DFT results

PBEsol predicts that chalcopyrite MgSiAs2 in I-42d (-1% biaxial strain in the (110) plane) has a minimum optical phonon frequency ω_min at the Γ point (imaginary modes negative) of 68.45 cm^-1, a κl,avg (300 K) of 10.46 W/m·K, a basal-plane (⊥ c) lattice thermal conductivity at T = 300 K of 10.78 W/m·K, a c-axis lattice thermal conductivity at 300 K of 9.834 W/m·K and a directionally averaged lattice thermal conductivity at 300 K without isotope scattering of 10.57 W/m·K.
Boltzmann equation in the hybrid HSE06 gives RbGd2CuS4 in Cmcm a relative coherence contribution to the lattice thermal conductivity at 300 K (BTE, HSE06) of 5.76 % and a mean relative phonon linewidth at 300 K (BTE, HSE06) of 2.17 %.
r2SCAN gives tetragonal Re3 Ta1 Ti2 in No. 123 a crystal density of 15.02 g/cm³, an energy above the convex hull of competing phases of 23 meV per atom, an energy of cohesion of 7.13 eV atom⁻¹ and a density of states at the Fermi energy of 0.48 per eV per atom.
HSE06 predicts that tetragonal Ba2 Br1 Ga1 O3 in No. 129 (at p = 9 GPa) has an a-axis lattice constant of 3.941 Å, a unit-cell parameter c of 15.06 Å, a crystal density of 6.706 g/cm³, an avg. NN distance rNN of 2.289 Å, a minimum first-shell coordination distance d_min of Ba of 2.576 Å and a maximum distance from Ba to its first-shell neighbors of 2.804 Å.
r2SCAN predicts that Ca3Ru2Zn9 in Immm has a volume per atom of 17.9 A^3/atom.
PBEsol predicts that tetragonal Co1 Ga2 Mg1 Sr1 in No. 123 (ferromagnetically ordered) has a largest local spin magnetic moment μ_spin of 0.000 Bohr magnetons.
r2SCAN gives Y3Zr3CuTe2 in P-62m a C11 of 143 GPa, a C12 of 52.5 GPa, a C13 of 50.1 GPa, a C33 of 123 GPa and a C44 of 64.5 GPa.
r2SCAN+U gives rhombohedral Ni3 O5 Si1 in No. 166 (remark: the magnetic order is undecided) a largest atom-resolved magnetic moment of 1.72 Bohr magnetons, a magnetic polarization J of 0.07 T and an energy of the lowest non-ferromagnetic order relative to the ferromagnetic state of -50 meV per magnetic atom.
r2SCAN+U predicts that tetragonal Cr2 Ge1 O6 in No. 136 has a net spin moment of 0.44 Bohr magnetons per atom.
r2SCAN gives Sr3Ni2P3 in Cmcm an interband contribution to ε2 at 3 eV of 7.1 and an interband contribution to ε2 at 5 eV of 6.5.
r2SCAN+rVV10 gives Na3SbS3 in P213 a modulus of elasticity in shear of 15 GPa and a Young's modulus of 38 GPa.
vdW-DF3-opt1 gives rhombohedral As1 In5 N2 P2 in No. 160 an enthalpy of formation of 0.02 eV atom⁻¹.
r2SCAN+rVV10 with HSE06 band edges gives orthorhombic perovskite CaMnO₃(010)/tetragonal ZnGa₂S₄(100) a valence band offset of CaMnO₃ with respect to ZnGa₂S₄ of 0.724 eV and a conduction band offset of CaMnO₃ with respect to ZnGa₂S₄ of -0.938 eV.
r2SCAN+U gives triclinic Fe2 Ni1 O6 Si1 in No. 2 a net spin moment of 0.00 Bohr magnetons per atom.
r2SCAN+rVV10 predicts that the orthorhombic Mo₂C(010)/cubic PbTe(111) interface (remark: this method failed a lab check: work of separation) has an ideal work of separation of 1.73 J m⁻².
r2SCAN gives trigonal Ag4 Al7 Zn1 in No. 164 an unscreened plasma energy of the conduction electrons of 6.44 eV, a minimum unscreened plasma energy over polarizations of 4.59 eV, a lowest plasmon energy of 12.97 eV, a −ε1/ε2 at 633 nm of 1.0, a solar absorptance at zero transmittance of 20 % and a light transmittance τv of a 10 nm layer of 15 %.
r2SCAN predicts that double perovskite Ca₂ScNbO₆ (calculated at 300 K) has an ω at 50% κph accumulation (100 nm grains) of 98 cm^-1 and an ω at 90% κph accumulation (100 nm grains) of 293 cm^-1.
PBEsol predicts that monoclinic Ag1 Sr2 Tl1 in No. 11 has a theoretical bandgap of 0.00 eV.
r2SCAN gives rhombohedral Ba1 Ni3 in No. 166 (-1% strain applied along the [0001] axis) a minimum optical phonon frequency ω_min at the Γ point (imaginary modes negative) of 46.02 cm^-1.
r2SCAN predicts that YCrC2 in P63/mmc has a Re εr at 633 nm wavelength of 4.3 and an imaginary dielectric function ε2(633 nm) of 14.
r2SCAN gives rhombohedral B1 Rb1 S2 in No. 167 a net spin moment of 0.00 Bohr magnetons per atom.
r2SCAN predicts that a neutral Sn vacancy in MgSnP2 in I-42d (Sn-rich) (remark: ends as P on Sn's site beside a vacancy of P) has a ΔM_net of 0.0 Bohr magnetons.
r2SCAN predicts that orthorhombic Ag1 Ga1 Zn3 in No. 63 has a bulk modulus B0 of 85 GPa.
r2SCAN+rVV10 shifted to the HSE06 gap predicts that monoclinic Bi3 Cl5 O10 Te4 in No. 12 has a long-wavelength limit of the optical refractive index n∞ of 2.23, an optical permittivity ε_opt of 4.99, a RI at 589 nm of 2.33, a birefringence in the long-wavelength limit of 0.143, a birefringence at 589 nm of 0.166 and a constringence of 18.
optB86b-vdW predicts that rhombohedral As1 In2 P1 in No. 166 (remark: doubtful: it includes the strain energy of another functional's geometry) has an enthalpy of formation of -0.06 eV atom⁻¹.
r2SCAN predicts that CuGe2P3 in Cc has a volume per atom of 19.1 A^3/atom.
r2SCAN predicts that rhombohedral CaIrO₃ (calcium iridate) in No. 167 has a principal EFG component Vzz at the Ca site of 4.42 ×10²¹ V/m², an asymmetry parameter of the electric field gradient at Ca of 0.00, a magnitude of the Ca quadrupole coupling constant of 4.36 MHz, a highest Ca NQR frequency of 0.934 MHz, a principal EFG component Vzz at the O site of 12.0 ×10²¹ V/m² and an asymmetry parameter of the electric field gradient at O of 0.08.
r2SCAN+U predicts that monoclinic Mg1 O8 V4 in No. 8 has a formation energy relative to the convex hull of 95 meV per atom and a crystal density of 3.96 g/cm³.
r2SCAN gives tetragonal C1 Mn6 N1 Sn2 in No. 123 a net spin moment of 0.00 Bohr magnetons per atom.
rVV10 gives triclinic C₁₆H₂₂Se₈ in No. 2 (remark: doubtful: the gap is so narrow that the bands may be inverted) an average electron effective mass of 0.80 m₀.
r2SCAN gives the (0001) surface of rhombohedral CuTi₂S₄ (a half-occupied layer of Ti termination above Cu and 4 S) a Ti magnetic moment (topmost sites, within atomic spheres) of 0.79 Bohr magnetons.
r2SCAN with HSE06 band edges gives Bi on Ti's site in anatase TiO2 in I41/amd (in the growth that favours it most) a formation energy with the Fermi level at midgap of 1.74 eV.